{"formula": "alpha-Al2O3", "case": "C_Al–O_i center", "xc": "HSE06", "remark": "C_Al–O_i(-7) is lower with its parts further apart; the host may rearrange around C_Al–O_i(-7); some electrons of C_Al–O_i(-7) may be the host's own; C_Al–O_i(-7) may not be converged; the host may rearrange around C_Al(-3)", "complex binding energy (positive if bound) for (C_Al-O_i)^{7-} from C_Al^{3-} + O_i^{2-} + 2 e⁻ [eV]": 0.73}
{"formula": "4H-SiC", "sg": "P6_3mc", "case": "B_Si–C_i center", "xc": "r²SCAN", "complex binding energy (positive if bound) for (B_Si-C_i)^{+} from B_Si^{-} + C_i^{2+} [eV]": 3.91, "complex binding energy (positive if bound) for (B_Si-C_i)^{0} from B_Si^{-} + C_i^{+} [eV]": 3.16, "complex binding energy (positive if bound) for (B_Si-C_i)^{-} from B_Si^{-} + C_i^{0} [eV]": 1.98}
{"formula": "alpha-quartz GeO2", "sg": "P3121", "case": "F on O's site next to a vacancy of O", "xc": "HSE06", "remark": "F_O–v_O(+3) may not be converged", "complex binding energy (positive if bound) for (F_O-V_O)^{3+} from F_O^{+} + V_O^{2+} [eV]": -0.45}
{"formula": "cubic Y2O3", "sg": "Ia-3", "case": "Ca on Y's site next to Ge on Y's site", "xc": "r²SCAN", "remark": "some electrons of Ca_Y–Ge_Y(-3) may be the host's own; some electrons of Ge_Y(-2) may be the host's own", "complex binding energy (positive if bound) for (Ca_Y-Ge_Y)^{3-} from Ca_Y^{-} + Ge_Y^{2-} [eV]": -0.36}
{"formula": "zircon-type HfSiO4", "case": "F_O–V_Si center", "xc": "HSE06", "remark": "F_O–v_Si can rearrange into a lower defect; the host may rearrange around F_O(-1); v_Si(-4) may not be converged; v_Si can rearrange into a lower defect", "complex binding energy (positive if bound) for n-type limit, E_F = E_c [eV]": -0.11}
{"formula": "HfZrO4", "sg": "Pc", "case": "V_Hf–V_O center, an ordered alloy", "xc": "PBE0", "remark": "the host may rearrange around v_Hf–v_O(0); v_Hf can rearrange into a lower defect", "complex binding energy (positive if bound) for (V_Hf-V_O)^{0} from V_Hf^{2-} + V_O^{2+} [eV]": 2.15}
{"formula": "diamond-cubic Ge", "case": "Si_Ge–O_i center", "xc": "r²SCAN", "complex binding energy (positive if bound) for (Si_Ge-O_i)^{0} from Si_Ge^{0} + O_i^{0} [eV]": 0.93}
{"formula": "wurtzite GaN", "case": "Be_Ga–P_N center", "xc": "HSE06", "remark": "Be_Ga–P_N can rearrange into a lower defect", "complex binding energy (positive if bound) for (Be_Ga-P_N)^{+} from Be_Ga^{0} + P_N^{+} [eV]": 1.79, "complex binding energy (positive if bound) for (Be_Ga-P_N)^{0} from Be_Ga^{0} + P_N^{0} [eV]": 1.15, "complex binding energy (positive if bound) for (Be_Ga-P_N)^{-} from Be_Ga^{-} + P_N^{0} [eV]": 0.41}
{"formula": "Si2N2O", "sg": "Cmc2_1", "case": "V_O–H_i center", "xc": "PBE0", "remark": "the atom fills the vacancy", "complex binding energy (positive if bound) for (V_O-H_i)^{+} from V_O^{0} + H_i^{+} [eV]": 0.82}
{"formula": "beta-Si3N4", "sg": "P6_3/m", "case": "P_Si–V_N center", "xc": "PBE0", "remark": "P_Si–v_N can rearrange into a lower defect", "complex binding energy (positive if bound) for (P_Si-V_N)^{2+} from P_Si^{+} + V_N^{+} [eV]": 0.00, "complex binding energy (positive if bound) for (P_Si-V_N)^{0} from P_Si^{+} + V_N^{-} [eV]": 2.38}
{"formula": "low quartz (SiO2)", "case": "C_O–V_O center", "xc": "HSE06", "remark": "C_O–v_O(-2) has rearranged away from the named sites", "complex binding energy (positive if bound) for (C_O-V_O)^{2-} from C_O^{2-} + V_O^{0} [eV]": 1.14}
{"formula": "bromellite (BeO)", "case": "B_Be–V_O center", "xc": "HSE06", "remark": "B_Be–v_O can rearrange into a lower defect", "complex binding energy (positive if bound) for p-type limit, E_F = E_v [eV]": -1.23, "complex binding energy (positive if bound) for E_F = E_v + E_g/2 [eV]": 0.12, "complex binding energy (positive if bound) for neutral defects [eV]": 1.37}
{"formula": "zinc-blende SiGe", "case": "B_Ge–B_Ge center, an ordered alloy", "xc": "HSE06", "complex binding energy (positive if bound) for (B_Ge-B_Ge)^{2-} from B_Ge^{-} + B_Ge^{-} [eV]": -0.45}
{"formula": "c-Si", "case": "C_Si–Zn_Si center", "xc": "HSE06", "complex binding energy (positive if bound) for p-type limit, E_F = E_v [eV]": 0.71, "complex binding energy (positive if bound) for E_F = E_v + E_g/2 [eV]": 0.67, "complex binding energy (positive if bound) for n-type limit, E_F = E_c [eV]": 0.64, "complex binding energy (positive if bound) for neutral defects [eV]": 0.71}
{"formula": "h-BN", "sg": "P63/mmc", "case": "Al on B's site next to Be on B's site", "xc": "r²SCAN", "complex binding energy (positive if bound) for (Al_B-Be_B)^{0} from Al_B^{0} + Be_B^{0} [eV]": 0.46, "complex binding energy (positive if bound) for (Al_B-Be_B)^{-} from Al_B^{0} + Be_B^{-} [eV]": 0.00}
{"formula": "w-AlN", "case": "C_N–Y_Al center", "xc": "HSE06", "complex binding energy (positive if bound) for E_F = E_v + E_g/2 [eV]": -0.17, "complex binding energy (positive if bound) for n-type limit, E_F = E_c [eV]": -0.17, "complex binding energy (positive if bound) for neutral defects [eV]": 0.63}
{"formula": "HfO2", "sg": "Pca21", "case": "Al on Hf's site next to interstitial H", "xc": "PBE0", "complex binding energy (positive if bound) for (Al_Hf-H_i)^{+} from Al_Hf^{0} + H_i^{+} [eV]": 0.30, "complex binding energy (positive if bound) for (Al_Hf-H_i)^{0} from Al_Hf^{-} + H_i^{+} [eV]": 0.83, "complex binding energy (positive if bound) for (Al_Hf-H_i)^{2-} from Al_Hf^{-} + H_i^{-} [eV]": -0.02}
{"formula": "zircon (ZrSiO4)", "case": "N_O–P_Si center", "xc": "PBE0", "remark": "N_O–P_Si(+6) may not be converged; N_O(+5) can rearrange into a lower defect; N_O(+5) may not be converged; the host may rearrange around N_O(+5)", "complex binding energy (positive if bound) for (N_O-P_Si)^{6+} from N_O^{5+} + P_Si^{+} [eV]": -2.23}
{"formula": "C", "sg": "Fd-3m", "case": "S_C–C_i center", "xc": "r²SCAN", "remark": "the host may rearrange around S_C–C_i(-1)", "complex binding energy (positive if bound) for (S_C-C_i)^{-} from S_C^{0} + C_i^{-} [eV]": 5.57}
{"formula": "cubic Sc2O3", "case": "Al_Sc–V_Sc center", "xc": "r²SCAN", "remark": "the host may rearrange around Al_Sc–v_Sc(+1); the host may rearrange around v_Sc(+1)", "complex binding energy (positive if bound) for (Al_Sc-V_Sc)^{+} from Al_Sc^{0} + V_Sc^{+} [eV]": 0.49}
{"formula": "bixbyite In2O3", "sg": "Ia-3", "case": "Si on In's site next to interstitial H", "xc": "HSE06", "complex binding energy (positive if bound) for (Si_In-H_i)^{2+} from Si_In^{+} + H_i^{+} [eV]": 0.30}
{"formula": "InGaZnO4", "sg": "P2/m", "case": "W on In's site next to interstitial F, an ordered alloy", "xc": "HSE06", "remark": "W_In(+3) may not be converged; F_i can rearrange into a lower defect", "complex binding energy (positive if bound) for p-type limit, E_F = E_v [eV]": 0.10, "complex binding energy (positive if bound) for E_F = E_v + E_g/2 [eV]": 1.46}
{"formula": "rhombohedral LaAlO3", "sg": "R-3c", "case": "Mg on Al's site next to a vacancy of Al", "xc": "HSE06", "remark": "the host may rearrange around Mg_Al–v_Al(+2); the host may rearrange around v_Al(+2); a lower state of v_Al(+2) may be missing; a level of Mg_Al–v_Al may be missing", "complex binding energy (positive if bound) for (Mg_Al-V_Al)^{2+} from Mg_Al^{0} + V_Al^{2+} [eV]": 0.92}
{"formula": "rutile SnO2", "case": "F_O–Zn_Sn center", "xc": "HSE06", "remark": "the host may rearrange around Zn_Sn(+2)", "complex binding energy (positive if bound) for p-type limit, E_F = E_v [eV]": 0.21}
{"formula": "monoclinic ZrO2", "case": "Ca_Zr–F_O center", "xc": "PBE0", "remark": "the host may rearrange around Ca_Zr–F_O(+1); the host may rearrange around Ca_Zr(0)", "complex binding energy (positive if bound) for (Ca_Zr-F_O)^{+} from Ca_Zr^{0} + F_O^{+} [eV]": 0.59}
{"formula": "beta-Ga2O3", "case": "C_O–V_O center", "xc": "r²SCAN", "remark": "C_O–v_O(+6) may not be converged; the host may rearrange around C_O–v_O(+6)", "complex binding energy (positive if bound) for (C_O-V_O)^{6+} from C_O^{4+} + V_O^{2+} [eV]": -2.01}
{"formula": "ZnTe", "sg": "F-43m", "case": "Cl_Te–Cl_Te center", "xc": "HSE06", "remark": "the host may rearrange around Cl_Te–Cl_Te(-2); the host may rearrange around Cl_Te(-1)", "complex binding energy (positive if bound) for n-type limit, E_F = E_c [eV]": 0.14}
{"formula": "fluorite CaF2", "case": "H_i–H_i center", "xc": "r²SCAN", "complex binding energy (positive if bound) for (H_i-H_i)^{2+} from H_i^{+} + H_i^{+} [eV]": -0.46, "complex binding energy (positive if bound) for (H_i-H_i)^{0} from H_i^{-} + H_i^{+} [eV]": 3.85, "complex binding energy (positive if bound) for (H_i-H_i)^{2-} from H_i^{-} + H_i^{-} [eV]": -0.16}
{"formula": "zinc-blende InP", "case": "Cd_In–N_P center", "xc": "HSE06", "complex binding energy (positive if bound) for p-type limit, E_F = E_v [eV]": 0.11, "complex binding energy (positive if bound) for E_F = E_v + E_g/2 [eV]": 0.11, "complex binding energy (positive if bound) for n-type limit, E_F = E_c [eV]": 0.11, "complex binding energy (positive if bound) for neutral defects [eV]": 0.11}